Calculated properties

Sr2MgTeO6 [C2/m]
functional: r2SCAN
unit cell volume (Z = 2): 248.8 Å³

TlCsO₂ [Pbca, #61]
functional: r²SCAN+rVV10
unit cell volume (64 atoms): 1341 Å³
volume per atom: 20.95 Å³